With DFT (r2SCAN), we obtain for Sc<sub>4</sub>CuAu<sub>2</sub>Zn (space group #166) a Zn quadrupolar coupling constant C<sub>Q</sub> (absolute value) of 1.50 MHz and a maximum zinc nuclear quadrupole resonance (NQR) frequency of 0.451 MHz.
With r2SCAN+U, we obtain for Ba<sub>3</sub>MgMo<sub>2</sub>O<sub>9</sub> (space group #5) a Mo quadrupolar coupling constant C<sub>Q</sub> (absolute value) of 2.38 MHz and a maximum molybdenum nuclear quadrupole resonance (NQR) frequency of 0.704 MHz.
Calculations on TiTa<sub>2</sub>Pt (space group #131) with DFT (r2SCAN) yield a Ta quadrupolar coupling constant C<sub>Q</sub> (absolute value) of 1114 MHz and a maximum tantalum nuclear quadrupole resonance (NQR) frequency of 235 MHz.
Calculations on RaNiIO<sub>6</sub> (space group #149) with DFT (r2SCAN) yield an O quadrupolar coupling constant C<sub>Q</sub> (absolute value) of 8.54 MHz and a maximum oxygen nuclear quadrupole resonance (NQR) frequency of 2.51 MHz.